First-principles data

We ran r2SCAN with spin–orbit coupling on holes in Ba2YGaTe5 in #36 (remark: The undoped crystal's own electrons and holes change the coefficient by 10 μV/K or more up to 10¹⁸ per cm³ at 600 K and up to 10¹⁹ at 900 K, and the second set's often at heavier doping and lower temperature too. Those values, of which some even have their sign reversed, hang on the gap, and on giving electrons and holes the same relaxation time. r2SCAN usually makes a gap too narrow. HSE06 gives these bands a gap of 0.82 eV) and found that its highest power factor over relaxation time (with a coefficient of at least 100 microvolt per K, 300 K) is 4.1 ×10¹⁰ W/(m K² s). We ran HSE06 with spin–orbit coupling on electrons in ZrCuSiP in P4/nmm and found that its highest power factor over relaxation time (900 K) is 5.7 ×10¹⁰ W/(m K² s). We ran HSE06 with spin–orbit coupling on holes in CaV2O6 in #12 and found that its highest power factor over relaxation time (300 K) is 27 ×10¹⁰ W/(m K² s), its highest power factor over relaxation time (600 K) is 36 ×10¹⁰ W/(m K² s) and its highest power factor over relaxation time (900 K) is 40 ×10¹⁰ W/(m K² s). We ran r2SCAN with spin–orbit coupling on holes in ordered Ba1.5Ca0.5Ge in #72 (remark: The undoped crystal's own electrons and holes change the coefficient by 10 μV/K or more up to 10¹⁸ per cm³ at 300 K, up to 10¹⁹ at 600 K and up to 10²⁰ at 900 K, and the second set's often at heavier doping and lower temperature too. Those values, of which some even have their sign reversed, hang on the gap, and on giving electrons and holes the same relaxation time. r2SCAN usually makes a gap too narrow. HSE06 gives these bands a gap of 0.33 eV) and found that its highest power factor over relaxation time (with a coefficient of at least 100 microvolt per K, 300 K) is 5.8 ×10¹⁰ W/(m K² s). When holes in CdGeP2 chalcopyrite is calculated with r2SCAN with spin–orbit coupling, the highest power factor over relaxation time (300 K) is 12 ×10¹⁰ W/(m K² s), the highest power factor over relaxation time (600 K) is 38 ×10¹⁰ W/(m K² s) and the highest power factor over relaxation time (900 K) is 64 ×10¹⁰ W/(m K² s). We ran r2SCAN with spin–orbit coupling on electrons in RuIn3 in P42/mnm (remark: The undoped crystal's own electrons and holes change the coefficient by 10 μV/K or more up to 10¹⁹ per cm³ at 600 K and up to 10²⁰ at 900 K, and the second set's often at heavier doping and lower temperature too. Those values, of which some even have their sign reversed, hang on the gap, and on giving electrons and holes the same relaxation time. HSE06 gives these bands a gap of 0.56 eV) and found that its highest power factor over relaxation time (300 K) is 16 ×10¹⁰ W/(m K² s), its highest power factor over relaxation time (600 K) is 30 ×10¹⁰ W/(m K² s) and its highest power factor over relaxation time (900 K) is 38 ×10¹⁰ W/(m K² s). We ran r2SCAN with spin–orbit coupling on electrons as charge carriers in perovskite SrBiO3 (remark: The undoped crystal's own electrons and holes change the coefficient by 10 μV/K or more up to 10¹⁸ per cm³ at 600 K and up to 10¹⁹ at 900 K, and the second set's often at heavier doping and lower temperature too. Those values hang on the gap, and on giving electrons and holes the same relaxation time. r2SCAN usually makes a gap too narrow. HSE06 gives these bands a gap of 1.06 eV) and found that its highest power factor over relaxation time (with a coefficient of at least 100 microvolt per K, 300 K) is 3.2 ×10¹⁰ W/(m K² s) and its highest power factor over relaxation time (with a coefficient of at least 100 microvolt per K, 600 K) is 20 ×10¹⁰ W/(m K² s). When electrons in SrC2O2N2 in R3c is calculated with r2SCAN with spin–orbit coupling, the highest power factor over relaxation time (300 K) is 13 ×10¹⁰ W/(m K² s), the highest power factor over relaxation time (600 K) is 14 ×10¹⁰ W/(m K² s) and the highest power factor over relaxation time (900 K) is 17 ×10¹⁰ W/(m K² s). We ran r2SCAN with spin–orbit coupling on holes in YAl3N4 in #8 and found that its highest power factor over relaxation time (300 K) is 11 ×10¹⁰ W/(m K² s), its highest power factor over relaxation time (600 K) is 19 ×10¹⁰ W/(m K² s) and its highest power factor over relaxation time (900 K) is 25 ×10¹⁰ W/(m K² s). We ran HSE06 with spin–orbit coupling on electrons as charge carriers in As2Se3 in #164 and found that its highest power factor over relaxation time (with a coefficient of at least 100 microvolt per K, 300 K) is 10 ×10¹⁰ W/(m K² s) and its highest power factor over relaxation time (with a coefficient of at least 100 microvolt per K, 600 K) is 26 ×10¹⁰ W/(m K² s). We ran r2SCAN with spin–orbit coupling on electrons as charge carriers in 1T-HfS2 in #164 (remark: The undoped crystal's own electrons and holes change the coefficient by 10 μV/K or more up to 10¹⁸ per cm³ at 900 K, and the second set's often at heavier doping and lower temperature too. Those values hang on the gap, and on giving electrons and holes the same relaxation time. r2SCAN usually makes a gap too narrow. HSE06 gives these bands a gap of 1.84 eV) and found that its highest power factor over relaxation time (300 K) is 29 ×10¹⁰ W/(m K² s), its highest power factor over relaxation time (600 K) is 76 ×10¹⁰ W/(m K² s) and its highest power factor over relaxation time (900 K) is 120 ×10¹⁰ W/(m K² s). When holes in Zn2PN3 in #36 is calculated with HSE06 with spin–orbit coupling, the highest power factor over relaxation time (with a coefficient of at least 100 microvolt per K, 300 K) is 21 ×10¹⁰ W/(m K² s).